formula  space group  theory  remark  result
orthorhombic SiS2  Ibam  revPBE  it relaxed far from the starting structure  unit cell volume 577.8 Å³; number of formula units Z 4
FeCo5Ge3  P63/mcm  PET-OMat-S (machine-learned potential)  -  unit-cell volume 212.6 Å³; number of atoms in the cell 18
Rh$_{2}$RuCoLa$_{8}$  P2/m  r2SCAN  -  unit cell volume 385.0 Å³; number of atoms in the cell 12
Mo$_{2}$CrBa$_{2}$KO$_{9}$  P$\bar{3}$m1  SCAN  -  volume of the conventional unit cell (15 atoms) 187.5 Å³